Calculated properties

At the r2SCAN+rVV10 level, Cd2GaAsS2 [Pmn21] shows a ΔEf of -0.66 eV atom⁻¹.